Na2Y2SnS6 in C2/m
functional: r2SCAN+SOC
SOC-induced split-off energy of the valence band: 0.11 eV
energy separation of the spin-split valence bands: 0.00 meV
valence-band spin-splitting coefficient α: 0.00 eV Å
spin-orbit-induced spin splitting in the conduction band: 0.00 meV
spin-splitting parameter α of the conduction band: 0.00 eV Å

GaAl2P3 in Cc
functional: r2SCAN+SOC
SOC-induced split-off energy of the valence band: 0.065 eV
energy separation of the spin-split valence bands: 0.00 meV
spin-orbit-induced spin splitting in the conduction band: 0.00 meV

RaThAs2 in R-3m
functional: r2SCAN+SOC
SOC-induced split-off energy of the valence band: 0.33 eV
energy separation of the spin-split valence bands: 0.00 meV
valence-band spin-splitting coefficient α: 0.00 eV Å
spin-orbit-induced spin splitting in the conduction band: 0.00 meV
spin-splitting parameter α of the conduction band: 0.00 eV Å

Cu2In2Se3S in C2
functional: r2SCAN+SOC
SOC-induced split-off energy of the valence band: 0.073 eV
energy separation of the spin-split valence bands: 6 meV
valence-band spin-splitting coefficient α: 0.51 eV Å
spin-orbit-induced spin splitting in the conduction band: 8 meV
spin-splitting parameter α of the conduction band: 1.0 eV Å

Sr2BeHfS5 in Cmc21
functional: r2SCAN+SOC
SOC-induced split-off energy of the valence band: 0.081 eV
energy separation of the spin-split valence bands: 17 meV
valence-band spin-splitting coefficient α: 0.17 eV Å
spin-orbit-induced spin splitting in the conduction band: 0.00 meV
spin-splitting parameter α of the conduction band: 0.06 eV Å

Li2BeGeSe4 in I-4
functional: r2SCAN+SOC
SOC-induced split-off energy of the valence band: 0.40 eV
energy separation of the spin-split valence bands: 6 meV
valence-band spin-splitting coefficient α: 0.19 eV Å
spin-orbit-induced spin splitting in the conduction band: 0.00 meV

KNaF2 in R-3m
functional: r2SCAN+SOC
SOC-induced split-off energy of the valence band: 0.062 eV
energy separation of the spin-split valence bands: 0.00 meV
valence-band spin-splitting coefficient α: 0.00 eV Å
spin-orbit-induced spin splitting in the conduction band: 0.00 meV
spin-splitting parameter α of the conduction band: 0.00 eV Å

Mg4SnSi in P4/mmm
functional: r2SCAN+SOC
SOC-induced split-off energy of the valence band: 0.28 eV
energy separation of the spin-split valence bands: 0.00 meV
valence-band spin-splitting coefficient α: 0.00 eV Å
spin-orbit-induced spin splitting in the conduction band: 0.00 meV
spin-splitting parameter α of the conduction band: 0.00 eV Å

Cs2KGaCl6 in Fm-3m
functional: r2SCAN+SOC
SOC-induced split-off energy of the valence band: 0.066 eV
energy separation of the spin-split valence bands: 0.00 meV
valence-band spin-splitting coefficient α: 0.00 eV Å
spin-orbit-induced spin splitting in the conduction band: 0.00 meV
spin-splitting parameter α of the conduction band: 0.00 eV Å